Simulation summary

Task: estimate the PBEsol+DMFT result for TiVSn2S8 (P-3m1) (-3.6% biaxial strain parallel to (0001)).
Answer: maximum PM-phase persistent d-shell moment 0.780 Bohr magnetons, instantaneous d-shell moment (maximum over sites) 1.897 Bohr magnetons and effective mass enhancement 1.710

Q: What does PBEsol+DMFT give for RuCo2Ni (Cm) (+4.5% biaxial strain in the (010) plane, other dimensions held)?
A: The maximum PM-phase persistent d-shell moment is 0.894 Bohr magnetons, the instantaneous d-shell moment (maximum over sites) is 1.676 Bohr magnetons and the effective mass enhancement is 2.250.

Q: What does PBEsol+DMFT give for Sr2Cr2OSe2F2 (I4/mmm) (under an applied pressure of 12 GPa)?
A: The maximum PM-phase persistent d-shell moment is 3.795 Bohr magnetons and the instantaneous d-shell moment (maximum over sites) is 3.876 Bohr magnetons.

Task: estimate the PBEsol+DMFT result for SbVO4 (P21/c) (remark: not the ground state).
Answer: maximum PM-phase persistent d-shell moment 1.924 Bohr magnetons and instantaneous d-shell moment (maximum over sites) 2.149 Bohr magnetons

Q: What does PBEsol+DMFT give for Cs2MnI5Br (I4mm)?
A: The maximum PM-phase persistent d-shell moment is 3.743 Bohr magnetons and the instantaneous d-shell moment (maximum over sites) is 3.913 Bohr magnetons.

Q: What does PBEsol+DMFT give for La2Ni2Sn (P2/m)?
A: The maximum PM-phase persistent d-shell moment is 0.052 Bohr magnetons, the instantaneous d-shell moment (maximum over sites) is 1.006 Bohr magnetons and the effective mass enhancement is 1.172.

Task: estimate the PBEsol+DMFT result for Mn3HgTe4 (P1) (uniaxial strain ε = +1.5% along [010]).
Answer: maximum PM-phase persistent d-shell moment 4.812 Bohr magnetons and instantaneous d-shell moment (maximum over sites) 4.832 Bohr magnetons

Task: estimate the PBEsol+DMFT result for CsCl-type CoTi.
Answer: maximum PM-phase persistent d-shell moment 0.482 Bohr magnetons, instantaneous d-shell moment (maximum over sites) 1.625 Bohr magnetons and effective mass enhancement 1.686

Task: estimate the PBEsol+DMFT result for a (110) slab of Fe4PtNi (Pmmm) (4.2 Å thick film).
Answer: maximum PM-phase persistent d-shell moment 2.633 Bohr magnetons and instantaneous d-shell moment (maximum over sites) 2.832 Bohr magnetons

Task: estimate the PBEsol+DMFT result for SrRh2As2 (I4/mmm) (+1.2% uniaxial strain along [001]).
Answer: maximum PM-phase persistent d-shell moment 0.086 Bohr magnetons, instantaneous d-shell moment (maximum over sites) 1.209 Bohr magnetons and effective mass enhancement 1.080

Q: What does PBEsol+DMFT give for MnNi2 (P21/m)?
A: The maximum PM-phase persistent d-shell moment is 3.031 Bohr magnetons and the instantaneous d-shell moment (maximum over sites) is 3.322 Bohr magnetons.

Task: estimate the PBEsol+DMFT result for MnZn3Se4 (P-43m).
Answer: maximum PM-phase persistent d-shell moment 4.691 Bohr magnetons and instantaneous d-shell moment (maximum over sites) 4.724 Bohr magnetons